Formula  Space group  Method  Result
K3Zn(NO3)Cl4  Pnma  r2SCAN  computed least direct gap 3.99 eV
rhombohedral In1 Sc1 Te3  R3m  HSE06  computed least direct gap 1.41 eV; computed band gap with spin-orbit coupling 0.90 eV
monoclinic Br3 O10 Se2 Y5  C2/m  HSE06  computed least direct gap 5.01 eV; computed band gap with spin-orbit coupling 4.88 eV; computed least direct gap with spin-orbit coupling 4.95 eV
AlP2O6F  C2/c  HSE06  computed least direct gap 8.01 eV; computed band gap with spin-orbit coupling 7.76 eV